DFT results

Crystal, Symmetry, Case, Functional, Remark, Result
Ta2AlB, P63/mmc, -, DFT-r2SCAN, -, mean atoms-in-molecules (AIM) basin volume for Ta 15.3 Å^3; mean atoms-in-molecules (AIM) basin volume for Al 17.9 Å^3; mean atoms-in-molecules (AIM) basin volume for B 11.5 Å^3
tetragonal CuFeSc₄, No. 123, -, DFT-r2SCAN, -, density of states at the Fermi level 0.92 per eV per atom
AuGa on AlGaN2(000-1), -, -, r2SCAN with HSE06 band edges, this method failed its lab check, electron Schottky barrier 1.95 eV; hole Schottky barrier 2.24 eV
tetragonal HfMnPt₂, No. 123, -, PBEsol+DMFT, -, calculated band gap 0.00 eV
La4Sn, Imma, -, DFT-r2SCAN, -, atomic volume 32.4 Å³ per atom
trigonal AlPSSi, No. 156, -, r2SCAN+rVV10, -, E_exfol 16.0 meV/Å^2; per-atom exfoliation energy 44 meV atom⁻¹; exfoliation energy E_exf referenced to a more stable stacking sequence 17.3 meV/Å^2; vacuum potential jump across the isolated layer 1.03 eV
orthorhombic AuIn₄RhSr₂, No. 38, -, DFT-r2SCAN, -, first-neighbor distance r(Rh–In) 2.76 Å; first-neighbor distance r(Au–In) 2.85 Å; first-neighbor distance r(Sr–Rh) 3.06 Å; first-neighbor distance r(Sr–Au) 3.15 Å
triclinic Ag₅B₂F₁₂, No. 2, -, DFT-r2SCAN, -, electric field gradient Vzz at B -0.022 ×10²¹ V/m²; B quadrupolar asymmetry parameter ηQ 0.95; absolute value of the nuclear quadrupole coupling constant of boron 0.021 MHz; highest pure quadrupole resonance frequency of boron 0.012 MHz
RbGeAs, R3m, -, DFT-HSE06, -, calculated smallest valence-to-conduction band separation at the same k-point 0.72 eV; calculated Eg^SOC 0.64 eV
monoclinic AsGa₃Se₂Te, No. 8, free carriers (electrons), HSE06+SOC, -, highest power factor normalised by the relaxation time at 300 K 2.5 ×10¹⁰ W/(m K² s); highest power factor normalised by the relaxation time at 600 K 8.6 ×10¹⁰ W/(m K² s); highest power factor normalised by the relaxation time at 900 K 18 ×10¹⁰ W/(m K² s)
orthorhombic AlCaNi₂, No. 59, -, DFT-r2SCAN, -, absolute value of the nuclear quadrupole coupling constant of nickel 12.6 MHz; highest pure quadrupole resonance frequency of nickel 6.69 MHz; electric field gradient Vzz at Al 3.51 ×10²¹ V/m²; Al quadrupolar asymmetry parameter ηQ 0.27; absolute value of the nuclear quadrupole coupling constant of aluminum 12.5 MHz; highest pure quadrupole resonance frequency of aluminum 3.68 MHz
tetragonal La₇Ni₁₆, No. 121, -, DFT-r2SCAN, -, unscreened Drude plasma energy 1.63 eV; lowest volume plasmon energy Ep 10.59 eV; solar-weighted absorptance of an optically thick sample 43 %; T_vis of a 10 nm film 20 %; width of the hyperbolic frequency range 0.00 eV; average interband ε₂ between 800 and 2500 nm 41
"crystalline HfTa–a-Al₂O₃ interface, with 2 interfacial O atoms per nm²", -, -, DFT-r2SCAN, a learned potential made the glass; this method failed its lab check, gate electrode EWF 3.850 eV
trigonal BiF₆HgLi, No. 143, -, DFT-HSE06, -, calculated band gap 4.72 eV
monoclinic Al₂BeN₄Si, No. 7, -, r2SCAN+rVV10, -, magnetic moment per atom 0.00 μB per atom
tetragonal ordered In₀.₅Al₀.₅Se, No. 140, -, HSE06+SOC, -, 300 K thermoelectric power (TEP) without doping 2 μV/K; 600 K thermoelectric power (TEP) without doping 0 μV/K; 900 K thermoelectric power (TEP) without doping -2 μV/K
orthorhombic CuFe₂S₃, -, -, revPBE, in its own antiferromagnetic order, magnetic moment per atom 0.00 μB per atom
trigonal F₆LiRbRh, No. 149, -, DFT-r2SCAN, -, magnetic moment per atom 0.11 μB per atom
monoclinic I₇SV₃, No. 8, -, r2SCAN+U+rVV10, -, atomic volume 31.9 Å³ per atom
rhombohedral tungsten telluride, No. 160, -, r2SCAN and r2SCAN+rVV10, signs depend on the cell's orientation, linear electrooptic coefficient r33 (ionic term) 0.09 pm/V; linear electrooptic coefficient r22 (ionic term) 0.08 pm/V; linear electrooptic coefficient r51 (ionic term) 0.02 pm/V; linear electrooptic coefficient r13 (ionic term) 0.01 pm/V
BeTe, F-43m, -, DFT-HSE06, -, magnetic moment per atom 0.00 μB per atom
Ni3AgN, Pm-3m, "+3% biaxial strain in the (001) plane, other dimensions held", DFT-r2SCAN, -, mean density of states in a window of roughly ±0.2 eV centred on EF 0.729 states/eV per atom; spin polarization near the Fermi level -58.55 %; largest local spin magnetic moment μ_spin 0.452 μB; strain energy 25.86 meV atom⁻¹; direction-averaged in-plane stress σip (positive for tension) 11.61 GPa
triclinic BCoO₆W, No. 1, -, r2SCAN+U, -, ρ_calc 6.42 g/cm^3
trigonal Cr₃GaS₆, No. 156, -, DFT-r2SCAN, -, B/G ratio 1.84; longitudinal sound velocity 5.90 km/s; shear wave velocity 3.31 km/s; mean sound speed 3.68 km/s; Debye characteristic temperature 415 K; minimum lattice thermal conductivity κ_min 1.0 W m-1 K-1
monoclinic C₁₆H₁₈N₂O₃, No. 4, -, r2SCAN+rVV10, -, energy above the convex hull 166 meV atom⁻¹; crystal binding energy relative to isolated atoms 4.91 eV per atom; ρ_calc 1.42 g/cm^3
cubic V (100) deposited on orthorhombic RuSb₂ (101), -, -, r2SCAN+rVV10, this method failed a lab check: work of separation, work of separation 3.74 J/m^2
cubic Cu₃NbNi₄O₁₂, No. 204, -, r2SCAN+U, -, magnetic moment per atom 0.30 μB per atom
VW2MoCr, P21/m, -, DFT-r2SCAN, -, shear modulus 119 GPa; elastic modulus 306 GPa; Poisson ratio (ν) 0.29; ρ_calc 13 g/cm^3; bulk modulus of elasticity 242 GPa; elastic anisotropy index Aᵁ 0.23
trigonal Br₆MnTlV, No. 149, -, r2SCAN+rVV10, "doubtful: the run may have ended in a false, metastable or unconverged electronic or spin state", mean density of states in a window of roughly ±0.4 eV centred on EF 0.433 states/eV per atom
triclinic C₂₀H₁₆F₈I₄O₄, No. 2, -, r2SCAN+rVV10, -, hole eff. mass (13° from [011]) 1.6 m_e; hole eff. mass (24° from [110]) 4.9 m_e; hole eff. mass (18° from [1−11]) 9.5 m_e
orthorhombic BaGa₂Se₄, No. 66, Ba monovacancy (V_Ba), r2SCAN+rVV10 with HSE06 band edges, further charges may be stable, number of unpaired electrons per defect of charge 0 0.00; number of unpaired electrons per defect of charge -1 1; number of unpaired electrons per defect of charge -2 0.00
monoclinic BaCuLaSe₃, No. 11, -, DFT-PBEsol, -, formation enthalpy -1.60 eV per atom